Lu2MnSe4 (space group Fd-3m) / r2SCAN+rVV10 shifted to the HSE06 gap / direct optical absorption coefficient α at λ = 589 nm 0.00 per μm / ideal solar cell efficiency η (thickness L = 0.5 μm, direct absorption) 7.7 %
Sr2NH (space group Fd-3m) / r2SCAN shifted to the HSE06 gap / direct optical absorption coefficient α at λ = 589 nm 0.00 per μm / ideal solar cell efficiency η (thickness L = 0.5 μm, direct absorption) 9.7 %
cubic At1 K3 O1 (space group Pm-3m) / r2SCAN+rVV10 shifted to the HSE06 gap / direct optical absorption coefficient α at λ = 589 nm 2.2 per μm / ideal solar cell efficiency η (thickness L = 0.5 μm, direct absorption) 21.8 %
rhombohedral O12 P3 Te2 (space group R-3) / r2SCAN shifted to the HSE06 gap / direct optical absorption coefficient α at λ = 589 nm 12 per μm
half-Heusler LuNiBi (space group F-43m) / r2SCAN shifted to the HSE06 gap / direct optical absorption coefficient α at λ = 589 nm 41 per μm / ideal solar cell efficiency η (thickness L = 0.5 μm, direct absorption) 1.2 %
cubic SnI4 (tin iodide) (space group P-43m) / r2SCAN shifted to the HSE06 gap with spin–orbit coupling / direct optical absorption coefficient α at λ = 589 nm 3.4 per μm / ideal solar cell efficiency η (thickness L = 0.5 μm, direct absorption) 29.7 %
cubic NaLi2Sb (sodium lithium antimonide) (space group Fm-3m) / r2SCAN shifted to the HSE06 gap / direct optical absorption coefficient α at λ = 589 nm 0.00 per μm / ideal solar cell efficiency η (thickness L = 0.5 μm, direct absorption) 5.5 %
triclinic C17H16N2S (space group P-1) / r2SCAN+rVV10 shifted to the HSE06 gap / direct optical absorption coefficient α at λ = 589 nm 0.00 per μm
Sr3BiI3 (space group Pm-3m) / r2SCAN shifted to the HSE06 gap with spin–orbit coupling / direct optical absorption coefficient α at λ = 589 nm 9.0 per μm / ideal solar cell efficiency η (thickness L = 0.5 μm, direct absorption) 32.3 %